Calculated properties

## ordered Hf₀.₇₅Zr₀.₂₅S₂ (space group R3̄m, No. 166), CB electrons
HSE06 with spin–orbit coupling results
thermopower S with 1e+18 carriers/cm³ at room temperature: -527 μV/K
thermopower S with 1e+19 carriers/cm³ at room temperature: -332 μV/K
thermopower S with 1e+20 carriers/cm³ at room temperature: -158 μV/K
thermopower S with 1e+21 carriers/cm³ at room temperature: -46 μV/K

## SrZrSiO₅ (space group C2/c, No. 15), holes
HSE06 with spin–orbit coupling results
thermopower S with 1e+18 carriers/cm³ at room temperature: 742 μV/K
thermopower S with 1e+19 carriers/cm³ at room temperature: 544 μV/K
thermopower S with 1e+20 carriers/cm³ at room temperature: 345 μV/K
thermopower S with 1e+21 carriers/cm³ at room temperature: 146 μV/K

## CaB₂S₃O₁₃ (space group P2₁/m, No. 11), holes
r²SCAN with spin–orbit coupling results
remark: The holes are so heavy that they may hop rather than move in bands, which the calculation assumes
thermopower S with 1e+18 carriers/cm³ at room temperature: 748 μV/K
thermopower S with 1e+19 carriers/cm³ at room temperature: 550 μV/K
thermopower S with 1e+20 carriers/cm³ at room temperature: 352 μV/K
thermopower S with 1e+21 carriers/cm³ at room temperature: 157 μV/K

## defect chalcopyrite HgAl₂Se₄, holes
HSE06 with spin–orbit coupling results
thermopower S with 1e+18 carriers/cm³ at room temperature: 574 μV/K
thermopower S with 1e+19 carriers/cm³ at room temperature: 384 μV/K
thermopower S with 1e+20 carriers/cm³ at room temperature: 228 μV/K
thermopower S with 1e+21 carriers/cm³ at room temperature: 107 μV/K

## Tl3VO4 (space group Imm2), holes
r²SCAN with spin–orbit coupling results
thermopower S with 1e+18 carriers/cm³ at room temperature: 560 μV/K
thermopower S with 1e+19 carriers/cm³ at room temperature: 364 μV/K
thermopower S with 1e+20 carriers/cm³ at room temperature: 178 μV/K
thermopower S with 1e+21 carriers/cm³ at room temperature: 65 μV/K

## Ba2GaHP4O14 (space group P-1), holes
HSE06 with spin–orbit coupling results
thermopower S with 1e+18 carriers/cm³ at room temperature: 710 μV/K
thermopower S with 1e+19 carriers/cm³ at room temperature: 512 μV/K
thermopower S with 1e+20 carriers/cm³ at room temperature: 314 μV/K
thermopower S with 1e+21 carriers/cm³ at room temperature: 124 μV/K

## zinc-blende HgS, holes
r²SCAN with spin–orbit coupling results
remark: The undoped crystal's own electrons and holes change the coefficient by 10 μV/K or more up to 10¹⁹ per cm³ at 300 K, up to 10²⁰ at 600 K and up to 10²⁰ at 900 K, and the second set's often at heavier doping and lower temperature too. Those values, of which some even have their sign reversed, hang on the gap, and on giving electrons and holes the same relaxation time. r2SCAN usually makes a gap too narrow. HSE06 gives these bands a gap of 0.37 eV
thermopower S with 1e+18 carriers/cm³ at room temperature: -53 μV/K
thermopower S with 1e+19 carriers/cm³ at room temperature: 170 μV/K
thermopower S with 1e+20 carriers/cm³ at room temperature: 170 μV/K
thermopower S with 1e+21 carriers/cm³ at room temperature: 52 μV/K

## Ba₄Sn₃O₁₀ (space group I4/mmm, No. 139), holes
HSE06 with spin–orbit coupling results
thermopower S with 1e+18 carriers/cm³ at room temperature: 766 μV/K
thermopower S with 1e+19 carriers/cm³ at room temperature: 568 μV/K
thermopower S with 1e+20 carriers/cm³ at room temperature: 369 μV/K
thermopower S with 1e+21 carriers/cm³ at room temperature: 170 μV/K

## Sr₂Sb (space group I4/mmm, No. 139), holes
r²SCAN with spin–orbit coupling results
remark: The undoped crystal's own electrons and holes change the coefficient by 10 μV/K or more up to 10²⁰ per cm³ at 300 K, up to 10²¹ at 600 K and up to 10²¹ at 900 K, and the second set's often at heavier doping and lower temperature too. Those values, of which some even have their sign reversed, hang on the overlap, and on giving electrons and holes the same relaxation time. r2SCAN can close a real gap
thermopower S with 1e+19 carriers/cm³ at room temperature: 5 μV/K
thermopower S with 1e+20 carriers/cm³ at room temperature: 17 μV/K
thermopower S with 1e+21 carriers/cm³ at room temperature: 9 μV/K

## K2SiAs2 (space group Ibam), holes
HSE06 with spin–orbit coupling results
thermopower S with 1e+18 carriers/cm³ at room temperature: 554 μV/K
thermopower S with 1e+19 carriers/cm³ at room temperature: 358 μV/K
thermopower S with 1e+20 carriers/cm³ at room temperature: 178 μV/K
thermopower S with 1e+21 carriers/cm³ at room temperature: 59 μV/K

## LaNb₃O₉ (space group P2₁/m, No. 11), holes
r²SCAN with spin–orbit coupling results
remark: The holes are so heavy that they may hop rather than move in bands, which the calculation assumes
thermopower S with 1e+18 carriers/cm³ at room temperature: 772 μV/K
thermopower S with 1e+19 carriers/cm³ at room temperature: 574 μV/K
thermopower S with 1e+20 carriers/cm³ at room temperature: 375 μV/K

## InNbO₄ (space group C2/m, No. 12), CB electrons
HSE06 with spin–orbit coupling results
thermopower S with 1e+18 carriers/cm³ at room temperature: -710 μV/K
thermopower S with 1e+19 carriers/cm³ at room temperature: -512 μV/K
thermopower S with 1e+20 carriers/cm³ at room temperature: -315 μV/K
thermopower S with 1e+21 carriers/cm³ at room temperature: -127 μV/K